QSGW with the vertex run on orthorhombic ZnGeAsP (I212121, #24) finished: bandgap E_g (QSGW + vertex) = 1.69 eV, lowest direct QP bandgap (QSGW incl. vertex correction) = 1.69 eV
QSGW with the vertex run on orthorhombic TaZrN3 (Ibca, #73) finished: bandgap E_g (QSGW + vertex) = 2.38 eV, lowest direct QP bandgap (QSGW incl. vertex correction) = 2.38 eV
QSGW with the vertex run on aluminum antimonide finished: bandgap E_g (QSGW + vertex) = 2.02 eV, lowest direct QP bandgap (QSGW incl. vertex correction) = 2.54 eV; vs experimental value: band gap = 1.65 eV (300 K), smallest direct gap = 2.2 eV (Gamma-point gap)
QSGW with the vertex run on trigonal Bi2SrO6 (P-31m, #162) finished: bandgap E_g (QSGW + vertex) = 3.89 eV, lowest direct QP bandgap (QSGW incl. vertex correction) = 4.06 eV; vs experimental value: optical gap = 2.0 eV (diffuse reflectance)
QSGW with the vertex run on TaTe4I (P-1) finished: bandgap E_g (QSGW + vertex) = 0.73 eV, lowest direct QP bandgap (QSGW incl. vertex correction) = 0.76 eV